First-principles data

CsNaCd2Sb2 (P-3m1) by hybrid DFT (HSE06) -> volume of the unit cell 198.3 Å³, number of atoms in the cell 6
RbBi2F8 (C2/m) by DFT (r2SCAN) -> conventional cell volume (22 atoms) 335.7 Å³
barium oxide (BaO2) (Pnma, orthorhombic) by DFT (r2SCAN) -> cell volume 199.8 Å³, number of formula units Z 4, volume per atom 16.65 Å³
Co6Al7Ga intermetallic (Pm, monoclinic) by DFT (PBEsol) -> conventional cell volume 176.8 Å³, number of atoms in the cell 14
Tb3Ni13B2 (P6/mmm) by DFT (PBE) -> volume of the unit cell (18 atoms) 230.2 Å³, volume per atom 12.79 Å³
bowieite (Rh2S3) by DFT (PBE) -> unit-cell volume 318.8 Å³, number of atoms in the cell 20
potassium aluminum hydride (K3AlH6) (P21/c, monoclinic) by DFT (r2SCAN) -> unit-cell volume (Z = 2) 303.2 Å³
ScAs3Se6 (P-1, triclinic) by r2SCAN+rVV10 -> conventional cell volume 488.4 Å³, number of formula units Z 2
barium titanium lead oxide (Ba2TiPbO6) (Fm-3m, cubic) by PBEsol+U -> unit-cell volume (Z = 4) 573.0 Å³
yttrium scandium indium nitride (Y2ScInN4) (Cm, monoclinic) by PET-MAD-S 1.6 (machine-learned potential) -> volume of the conventional unit cell 214.1 Å³, number of atoms in the cell 16
Hg6S5Se (P3m1, trigonal) by DFT (LDA) -> conventional cell volume (Z = 1) 304.0 Å³
CoNi2 intermetallic (P-3m1, trigonal) by DFT (r2SCAN) -> volume of the conventional unit cell 31.74 Å³, number of formula units Z 1
chromium cadmium telluride (CrCdTe2) (R3m, rhombohedral) by BLYP -> conventional cell volume (hexagonal axes) 428.4 Å³, number of atoms in the cell 12
Cu2CoSiS4 (Pc, monoclinic) by DFT (PBEsol) (remark: not the ground state) -> conventional cell volume (Z = 2) 271.4 Å³
cesium thulium oxide (CsTmO2) (R-3m, rhombohedral) by DFT (r2SCAN) -> cell volume (hexagonal axes, Z = 3) 216.1 Å³, volume per atom 18.01 Å³
La4PdPS2 (P2/m, monoclinic) by MS1 -> cell volume (8 atoms) 214.3 Å³
Sc4Se3Te3 (Pm, monoclinic) by DFT (PBEsol) -> conventional cell volume 460.0 Å³, number of atoms in the cell 20
La2O2(CO3) (C2/c) by SCAN -> volume of the conventional unit cell (96 atoms) 1369 Å³
La2Au4Zn3Ga intermetallic (P-4m2, tetragonal) by DFT (r2SCAN) -> volume of the unit cell (Z = 1) 207.2 Å³
Rb2MgIBr3 (Immm, orthorhombic) by PET-MAD-S 1.6+D3(BJ) (machine-learned potential) -> volume of the unit cell (Z = 2) 513.7 Å³
TiSiO4 (Cmmm, orthorhombic) by revPBE -> conventional cell volume 114.1 Å³, number of atoms in the cell 12, volume per atom 9.511 Å³
tungsten molybdenum titanium carbide (WMoTiC3) (P-6, hexagonal) by HISS -> cell volume (6 atoms) 61.19 Å³
In6BAs7 (R3m, rhombohedral) by PET-MAD-S 1.6+D3(BJ) (machine-learned potential) -> volume of the unit cell (hexagonal axes) 1090 Å³, number of formula units Z 3
scandium molybdenum oxide (Sc2MoO6) (P2/c, monoclinic) by DFT (r2SCAN) -> unit cell volume 389.5 Å³, number of formula units Z 4